Simulation summary

1. BaAg₂Sn in R3̄m, #166: DFT (r2SCAN) distance to the convex hull 78 meV/atom, atomization energy per atom 3.12 eV/atom, DOS at the Fermi level 0.29 per eV per atom, γ_band 2.68 mJ/(mol K²), calculated density 6.85 g/cc, formation enthalpy with spin-orbit coupling -0.359 eV/atom
2. Ta5Fe4Ru in P4/mmm: DFT (r2SCAN) distance to the convex hull 41 meV/atom, atomization energy per atom 6.61 eV/atom, DOS at the Fermi level 0.57 per eV per atom, γ_band 13.5 mJ/(mol K²), calculated density 13.91 g/cc, formation enthalpy with spin-orbit coupling -0.146 eV/atom
3. Nb₁₄WAl in P4/mmm, #123: DFT (r2SCAN) distance to the convex hull 31 meV/atom, atomization energy per atom 6.39 eV/atom, DOS at the Fermi level 1.10 per eV per atom, γ_band 41.6 mJ/(mol K²), calculated density 8.84 g/cc, formation enthalpy with spin-orbit coupling -0.040 eV/atom
4. Sc₃AgS in Pnma, #62: DFT (r2SCAN) distance to the convex hull 27 meV/atom, atomization energy per atom 4.53 eV/atom, DOS at the Fermi level 0.58 per eV per atom, γ_band 6.85 mJ/(mol K²), calculated density 4.44 g/cc